First-principles data

At the r²SCAN+rVV10 level, LiTl2ScBr6 [No. 14] shows a field gradient Vzz (Li) of -0.008 ×10²¹ V/m², a field gradient's asymmetry (Li) of 0.72, a quadrupole coupling size (Li) of 0.0080 MHz, a highest NQR line (Li) of 0.0043 MHz, a field gradient Vzz (Tl) of -3.65 ×10²¹ V/m² and a field gradient's asymmetry (Tl) of 0.95. According to r²SCAN+rVV10, MoTe2Se2Br [P-1] has a field gradient Vzz (Mo) of 1.66 ×10²¹ V/m², a field gradient's asymmetry (Mo) of 0.73, a quadrupole coupling size (Mo) of 0.881 MHz, a highest NQR line (Mo) of 0.244 MHz, a field gradient Vzz (Br) of 20.3 ×10²¹ V/m² and a field gradient's asymmetry (Br) of 0.87. At the DFT-r2SCAN level, Mg5Ni [No. 51] shows a field gradient Vzz (Ni) of 0.28 ×10²¹ V/m², a field gradient's asymmetry (Ni) of 0.06, a quadrupole coupling size (Ni) of 1.08 MHz and a highest NQR line (Ni) of 0.542 MHz. At the DFT-r2SCAN level, PrCo(CN)6 [No. 194] shows a field gradient Vzz (Co) of -0.117 ×10²¹ V/m², a field gradient's asymmetry (Co) of 0.00, a quadrupole coupling size (Co) of 1.19 MHz, a highest NQR line (Co) of 0.255 MHz, a field gradient Vzz (C) of -5.67 ×10²¹ V/m² and a field gradient's asymmetry (C) of 0.04. According to DFT-r2SCAN, Sr2CuReN4 [No. 11] has a field gradient Vzz (Cu) of 14.4 ×10²¹ V/m², a field gradient's asymmetry (Cu) of 0.06, a quadrupole coupling size (Cu) of 76.6 MHz, a highest NQR line (Cu) of 38.3 MHz, a field gradient Vzz (Re) of -4.24 ×10²¹ V/m² and a field gradient's asymmetry (Re) of 0.63. According to r²SCAN+rVV10, Tl3Bi2ScTe6 [No. 12] has a field gradient Vzz (Bi) of -4.24 ×10²¹ V/m², a field gradient's asymmetry (Bi) of 0.02, a quadrupole coupling size (Bi) of 43.3 MHz, a highest NQR line (Bi) of 7.22 MHz, a field gradient Vzz (Sc) of 0.162 ×10²¹ V/m² and a field gradient's asymmetry (Sc) of 0.73. According to DFT-r2SCAN, Na2CaPaF8 [No. 119] has a field gradient Vzz (Ca) of -0.25 ×10²¹ V/m², a field gradient's asymmetry (Ca) of 0.00, a quadrupole coupling size (Ca) of 0.251 MHz, a highest NQR line (Ca) of 0.054 MHz, a field gradient Vzz (F) of 2.47 ×10²¹ V/m² and a field gradient's asymmetry (F) of 0.26. At the r²SCAN+rVV10 level, C15H11ClO2 [No. 2] shows a field gradient Vzz (Cl) of 34.2 ×10²¹ V/m², a field gradient's asymmetry (Cl) of 0.16, a quadrupole coupling size (Cl) of 67.6 MHz and a highest NQR line (Cl) of 34.0 MHz. According to DFT-r2SCAN, LiPbRhF6 [No. 163] has a field gradient Vzz (Rh) of -0.61 ×10²¹ V/m², a field gradient's asymmetry (Rh) of 0.00, a field gradient Vzz (F) of 13.8 ×10²¹ V/m² and a field gradient's asymmetry (F) of 0.31. At the DFT-r2SCAN level, Y2Pd5Cu [No. 55] shows a field gradient Vzz (Cu) of -3.61 ×10²¹ V/m², a field gradient's asymmetry (Cu) of 0.45, a quadrupole coupling size (Cu) of 19.2 MHz and a highest NQR line (Cu) of 9.91 MHz. At the DFT-r2SCAN level, YMgInS4 [No. 74] shows a field gradient Vzz (Y) of 1.06 ×10²¹ V/m², a field gradient's asymmetry (Y) of 0.20, a field gradient Vzz (Mg) of 0.33 ×10²¹ V/m², a field gradient's asymmetry (Mg) of 0.22, a quadrupole coupling size (Mg) of 1.58 MHz and a highest NQR line (Mg) of 0.470 MHz. At the DFT-r2SCAN level, Zr3Au4Al2 [No. 12] shows a field gradient Vzz (Al) of 3.19 ×10²¹ V/m², a field gradient's asymmetry (Al) of 0.22, a quadrupole coupling size (Al) of 11.3 MHz and a highest NQR line (Al) of 3.35 MHz.